Simulation summary

C6H9O9P3 (space group P-1)
functional: r2SCAN+rVV10
energy of formation: -1.1 eV per atom

Mn1 O8 Pa2 Zn1 (space group C2)
functional: r²SCAN
energy of formation: -3.0 eV per atom

CsCl-type YAu
functional: vdW-DF3-opt2
energy of formation: -0.9 eV per atom

HgAuUTe3 (space group Cmcm)
functional: r2SCAN+rVV10
energy of formation: -0.5 eV per atom

BaSn4Sb2 (space group R-3m)
functional: r2SCAN+rVV10
energy of formation: -0.2 eV per atom

quaternary Heusler MnFeCoGa
functional: r²SCAN
energy of formation: -0.1 eV per atom

AgAu3Sn (space group C2/c)
functional: PBEsol
energy of formation: -0.1 eV per atom

Al1 Ca1 Ga1 Zn2 (space group Imm2)
functional: MACE-MPA-0 (machine-learned potential)
energy of formation: -0.3 eV per atom

As1 Au1 Ba1 Sr1 (space group F-43m)
functional: TM
energy of formation: -0.9 eV per atom

YScPdAg (space group Amm2)
functional: rMS-RPBEl
remark: doubtful: it includes the strain energy of another functional's geometry
energy of formation: -0.6 eV per atom

Ni4 O8 Sr1 (space group R-3m)
functional: r2SCANh
energy of formation: -1.4 eV per atom

FeCo7Ir2 (space group P-1)
functional: r²SCAN
energy of formation: 0.0 eV per atom

In1 La1 O1 Se2 (space group Aem2)
functional: HSE06
energy of formation: -2.0 eV per atom

C10H16O3 (space group P21)
functional: r2SCAN+rVV10
energy of formation: -0.3 eV per atom

Rb4 Se4 Si1 (space group P42/nmc)
functional: r2SCAN+rVV10
energy of formation: -1.2 eV per atom

Rh6 Ti5 V1 (space group Immm)
functional: r²SCAN
energy of formation: -0.8 eV per atom